Simulation summary

* CoTi2Te5 (space group P21/m): r2SCAN+rVV10 crystal density 6.26 g/cm3, ΔE vs. competing phases 49 meV per atom, E<sub>coh</sub> 4.03 eV per atom, Fermi-level density of states 0.25 per eV per atom